Calculated properties

When a neutral F vacancy (site 2 of 2) in a sheet of ReOF2 (32-atom cell) is calculated with r2SCAN, the distance between the outermost atomic planes is 4.863 Å, the average outward displacement of the defect's nearest neighbors is 0.459 Å and the greatest distance moved by any host atom is 0.494 Å.
When CrFe7 [I4/mmm] is calculated with r2SCAN, the imaginary part of the dielectric constant due to interband transitions at 0.5 eV is 74, the imaginary part of the dielectric constant due to interband transitions at 0.75 eV is 60, the imaginary part of the dielectric constant due to interband transitions at 1 eV is 48, the imaginary part of the dielectric constant due to interband transitions at 1.25 eV is 42, the imaginary part of the dielectric constant due to interband transitions at 1.5 eV is 36 and the imaginary part of the dielectric constant due to interband transitions at 2 eV is 29.
When SrMg2F6 [P-31m] (at 300 K) is calculated with r2SCAN, the a-axis lattice thermal conductivity of a single 100 nm grain is 4.5 W/mK, the lattice thermal conductivity κL of an individual 100 nm crystallite along the b axis is 4.5 W/mK and the intragrain lattice thermal conductivity along c for a grain size of 100 nm is 3.3 W/mK.
When Al1 Cu1 S1 Se1 [Cc] is calculated with r2SCAN, the linear thermal expansion coefficient αa at 300 K is 10.3 ppm/K, the αb (300 K) is 10.8 ppm/K and the axial thermal expansivity αc at 300 K is 6.9 ppm/K.
When Cl3 Eu2 O1 [C2/m] is calculated with r2SCAN, the Eu 5d orbital occupancy per atom is 1.1, the centre of gravity of the occupied Eu 5d states with respect to the Fermi energy is -3.82 eV, the Eu 4f orbital occupancy per atom is 6.4, the centre of gravity of the occupied Eu 4f states with respect to the Fermi energy is -0.68 eV, the O 2p orbital occupancy per atom is 4.8 and the centre of gravity of the occupied O 2p states with respect to the Fermi energy is -2.99 eV.
We ran r2SCAN on ordered SrMg2.5Zn2.5 [Pmmm] and found that its Zn 3d orbital occupancy per atom is 10 and its centre of gravity of the occupied Zn 3d states with respect to the Fermi energy is -7.27 eV.
When Ga1 Nb1 Si1 [Cmcm] is calculated with r2SCAN, the heat of formation is -0.5 eV per atom.
We ran rMGGAC on CuSe [R3m] and found that its N(E) within ~0.2 eV of EF is 0.776 states/eV per atom.
We ran r2SCAN on Ga1 N3 Ti4 [P63/mmc] and found that its ⟨ε2^inter⟩ (800–2500 nm) is 53.
We ran r2SCAN on Ni1 Sc6 Sn2 [P-62m] (remark: metallic, and in good metals electrons carry most of the heat) and found that its B/G ratio is 1.80, its longitudinal sound velocity vL is 5.31 km s⁻¹, its shear wave velocity is 3.00 km s⁻¹, its Debye-averaged speed of sound is 3.33 km s⁻¹, its Debye temperature θD is 354 K and its theoretical minimum κL is 0.80 W/mK.
When Zn2FeTa2O8 [C2/c] is calculated with r2SCAN+U, the Zn 3d orbital occupancy per atom is 9.9, the zinc 3d band centre (filled states only, valence band top at zero) is -6.03 eV, the Fe 3d orbital occupancy per atom is 6.1, the iron 3d band centre (filled states only, valence band top at zero) is -3.30 eV, the Ta 5d orbital occupancy per atom is 2.3 and the tantalum 5d band centre (filled states only, valence band top at zero) is -5.46 eV.
When Br6 K1 Np1 Tl2 [P21/c] is calculated with r2SCAN+U, the saturation magnetization is 0.12 T.
We ran PBEsol on In1 Lu1 S2 [R3m] and found that its lowest optical phonon frequency at Γ (imaginary shown as negative) is 40.64 1/cm, its average electronic part of the relative permittivity is 10.12 and its zero-frequency electronic refractive index (directional average) is 3.181.
When Cs3GeTe3 [C2/c] is calculated with r2SCAN+rVV10, the density is 4.65 g/cm3, the signed distance to the hull of all other phases (positive above) is -66 meV/atom and the cohesive energy per atom is 3.00 eV per atom.
We ran r2SCAN with HSE06 band edges on a Ge interstitial in cadmium germanium nitride (CdGeN2) [I-42d] (in equilibrium with the host's decomposition products) (remark: further charges may be stable) and found that its ΔEf(q = +1) with the Fermi energy at the VBM is 4.10 eV and its ΔEf(q = 0) with the Fermi energy at the VBM is 6.11 eV.
We ran r2SCAN+rVV10 on Ce1 Na1 Se2 [R-3m] and found that its E_above_hull is 0.0 meV/atom, its cohesive energy per atom is 4.67 eV per atom and its density is 4.86 g/cm3.
When Al1 Au6 Zr1 [C2/m] is calculated with r2SCAN, the spectral extent of optical hyperbolicity is 0.00 eV and the ⟨ε2^inter⟩ (800–2500 nm) is 46.
When K2 S1 Sb1 Sc1 Te3 [Pm] (-2.4% [001] uniaxial strain) is calculated with PBEsol, the lowest optical phonon frequency at Γ (imaginary shown as negative) is 44.79 1/cm, the average electronic part of the relative permittivity is 9.811 and the zero-frequency electronic refractive index (directional average) is 3.132.
When substitutional Cl on the O site in magnesium aluminate spinel (at the chemical potential limit most favorable to the defect) is calculated with r2SCAN with HSE06 band edges (remark: further charges may be stable), the formation energy for EF in the middle of the band gap is 1.41 eV.
We ran r2SCAN+rVV10 on amorphous Sb28Te72 (remark: a learned potential made the glass) and found that its density is 5.867 g/cm3, its Young modulus is 19.842 GPa, its mean coordination number ⟨r⟩ is 2.640, its mean bond distance is 2.901 Å and its formation energy is 0.033 eV per atom.
When vanadium pentafluoride (VF5) [P212121] is calculated with r2SCAN+rVV10, the B/G ratio is 1.37, the longitudinal sound velocity vL is 3.07 km s⁻¹, the shear wave velocity is 1.87 km s⁻¹, the Debye-averaged speed of sound is 2.06 km s⁻¹, the Debye temperature θD is 265 K and the theoretical minimum κL is 0.70 W/mK.
When Ac1 Fr1 Se2 [R-3m] is calculated with r2SCAN+rVV10, the dNN(Ac–Se) is 3.13 Å and the dNN(Fr–Se) is 3.72 Å.
We ran r2SCAN on In in dilute solid solution in Co2 Ga8 Mn1 [Cmmm] (remark: it replaces Ga) and found that its enthalpy of solution at saturation is 0.16 eV and its change in volume on solute incorporation is 7.1 Å³ per solute atom.
When I7 In3 U1 [P1] is calculated with r2SCAN+U, the E_above_hull is 92 meV/atom and the density is 4.97 g/cm3.
When Fe1 Ir3 (2 1 1) [Pm-3m] is calculated with r2SCAN, the specific surface energy is 2.7 J/m2.
We ran r2SCAN+rVV10 and r2SCAN on ordered Cd0.5Zn0.5Te0.25Se0.75 [C2] and found that its elastic stiffness C46 is 0.2 GPa.
We ran r2SCAN on Fe6 Pd1 Pt3 [P21/m] and found that its heat of formation is -0.2 eV per atom.
When Ta3 Te1 [Pm-3n] is calculated with LDA, the N(E) within ~0.2 eV of EF is 0.528 states/eV per atom.
We ran r2SCAN on Sc2 Ta1 [C2/m] and found that its unscreened free-carrier plasma energy ħω_p is 2.28 eV, its minimum unscreened ħω_p over polarizations is 1.80 eV, its energy of the lowest plasmon mode is 15.44 eV, its fraction of incident sunlight absorbed by an opaque specimen is 42 %, its daylight transmittance of a 10 nm film is 17 % and its spectral extent of optical hyperbolicity is 0.00 eV.
When Ga1 Hf4 P1 [P4/mcc] is calculated with r2SCAN, the ⟨ε2^inter⟩ (800–2500 nm) is 31.
When Ba2 O12 Pt3 Ru1 [R-3m] is calculated with r2SCAN, the absolute local spin moment on Pt including SOC is 0.04 μ_B, the absolute local spin moment on Ru including SOC is 0.99 μ_B and the total spin moment (SOC included) is 1.55 μB per formula unit.
We ran r2SCAN on Tc2 W1 Zr1 (1 0 0) [Fm-3m] and found that its electron work function is 3.5 eV.